According to r²SCAN, CuSnP (space group P-6m2) has a Cu 3d partial density of states at the Fermi level per eV per Cu atom of 0.10, a Sn 5s partial density of states at the Fermi level per eV per Sn atom of 0.053, a Sn 5p partial density of states at the Fermi level per eV per Sn atom of 0.16 and a P 3p partial density of states at the Fermi level per eV per P atom of 0.30.
According to r²SCAN, Pd₁₅InSn₄ (space group P4/mmm) has a Pd 4d partial density of states at the Fermi level per eV per Pd atom of 0.44, an In 5s partial density of states at the Fermi level per eV per In atom of 0.19, an In 5p partial density of states at the Fermi level per eV per In atom of 0.19, a Sn 5s partial density of states at the Fermi level per eV per Sn atom of 0.12 and a Sn 5p partial density of states at the Fermi level per eV per Sn atom of 0.21.
According to r²SCAN, Sr₃LaIr₈ (space group R3m) has a Sr 4d partial density of states at the Fermi level per eV per Sr atom of 0.11, a La 5d partial density of states at the Fermi level per eV per La atom of 0.16, a La 4f partial density of states at the Fermi level per eV per La atom of 0.042 and an Ir 5d partial density of states at the Fermi level per eV per Ir atom of 0.95.
According to r²SCAN, Y₄Pd₃Zn (space group Pmm2) has an Y 4d partial density of states at the Fermi level per eV per Y atom of 0.80, a Pd 4d partial density of states at the Fermi level per eV per Pd atom of 0.087 and a Zn 3d partial density of states at the Fermi level per eV per Zn atom of 0.010.
According to r²SCAN, Sr₂NiCu₃Sn₄ (space group P4̄m2) has a Sr 4d partial density of states at the Fermi level per eV per Sr atom of 0.44, a Ni 3d partial density of states at the Fermi level per eV per Ni atom of 0.71, a Cu 3d partial density of states at the Fermi level per eV per Cu atom of 0.11, a Sn 5s partial density of states at the Fermi level per eV per Sn atom of 0.064 and a Sn 5p partial density of states at the Fermi level per eV per Sn atom of 0.47.
At the r²SCAN level, LiNpTiS₄ (space group Imma) shows a Np 6d partial density of states at the Fermi level per eV per Np atom of 0.056, a Np 5f partial density of states at the Fermi level per eV per Np atom of 0.86, a Ti 3d partial density of states at the Fermi level per eV per Ti atom of 0.60 and a S 3p partial density of states at the Fermi level per eV per S atom of 0.060.
According to r²SCAN, half-Heusler MgAuSn (space group F-43m) has an Au 5d partial density of states at the Fermi level per eV per Au atom of 0.075, a Sn 5s partial density of states at the Fermi level per eV per Sn atom of 0.037 and a Sn 5p partial density of states at the Fermi level per eV per Sn atom of 0.66.
According to r²SCAN, CaYMg₂ (space group P4/mmm) has a Ca 3d partial density of states at the Fermi level per eV per Ca atom of 0.68 and an Y 4d partial density of states at the Fermi level per eV per Y atom of 1.03.
According to r²SCAN, Sr₂AuGa₃Ge₄ (space group P4̄m2) has a Sr 4d partial density of states at the Fermi level per eV per Sr atom of 0.15, an Au 5d partial density of states at the Fermi level per eV per Au atom of 0.075, a Ga 4s partial density of states at the Fermi level per eV per Ga atom of 0.061, a Ga 4p partial density of states at the Fermi level per eV per Ga atom of 0.14, a Ge 4s partial density of states at the Fermi level per eV per Ge atom of 0.045 and a Ge 4p partial density of states at the Fermi level per eV per Ge atom of 0.28.
According to r2SCAN+rVV10, GaTh₄Se₃ (space group Pm3̄m) has a Ga 4s partial density of states at the Fermi level per eV per Ga atom of 0.015, a Ga 4p partial density of states at the Fermi level per eV per Ga atom of 0.49, a Th 6d partial density of states at the Fermi level per eV per Th atom of 0.76, a Th 5f partial density of states at the Fermi level per eV per Th atom of 0.51 and a Se 4p partial density of states at the Fermi level per eV per Se atom of 0.053.
At the r²SCAN level, AgCuS₂ (space group Pmmm) shows an Ag 4d partial density of states at the Fermi level per eV per Ag atom of 0.20, a Cu 3d partial density of states at the Fermi level per eV per Cu atom of 0.29 and a S 3p partial density of states at the Fermi level per eV per S atom of 0.52.
According to r²SCAN, V₃Ir₅ (space group Cmmm) has a V 3d partial density of states at the Fermi level per eV per V atom of 0.78 and an Ir 5d partial density of states at the Fermi level per eV per Ir atom of 0.36.
At the r²SCAN level, Zr₂Ni₇ (space group C2/m) shows a Zr 4d partial density of states at the Fermi level per eV per Zr atom of 0.64 and a Ni 3d partial density of states at the Fermi level per eV per Ni atom of 0.71.
At the r²SCAN level, GdCu4Ag (space group F-43m) shows a Gd 5d partial density of states at the Fermi level per eV per Gd atom of 0.85, a Gd 4f partial density of states at the Fermi level per eV per Gd atom of 0.037, a Cu 3d partial density of states at the Fermi level per eV per Cu atom of 0.14 and an Ag 4d partial density of states at the Fermi level per eV per Ag atom of 0.024.
According to r2SCAN+rVV10, SrCa₂InO (space group P4/mmm) has a Sr 4d partial density of states at the Fermi level per eV per Sr atom of 0.66, a Ca 3d partial density of states at the Fermi level per eV per Ca atom of 0.28, an In 5s partial density of states at the Fermi level per eV per In atom of 0.014, an In 5p partial density of states at the Fermi level per eV per In atom of 1.15 and an O 2p partial density of states at the Fermi level per eV per O atom of 0.010.
At the r²SCAN level, Sr₂YNi₉ (space group R3̄m) shows a Sr 4d partial density of states at the Fermi level per eV per Sr atom of 0.23, an Y 4d partial density of states at the Fermi level per eV per Y atom of 0.25 and a Ni 3d partial density of states at the Fermi level per eV per Ni atom of 0.63.